Calculated properties

crystal, space group, theory, remark, result
CaLaPtGe2, C2/m, r2SCAN, -, D(E_F) 0.43 per eV per atom
Nd4O4Se3, #38, r2SCAN, signs depend on the cell's orientation, piezo constant e15 1.29 C/m²; piezo constant e24 -0.02 C/m²; piezo constant e31 0.18 C/m²; piezo constant e32 -0.08 C/m²; piezo constant e33 0.03 C/m²
Mn8PoO16, #2, r2SCAN+U, -, DOS at E_F with SOC 0.09 per eV per atom
InPt4Ca2Sb3, #115, r2SCAN, -, L* 76; CIELAB red-green coordinate a* -3; yellowness (b*) 16; metric chroma C*_ab 16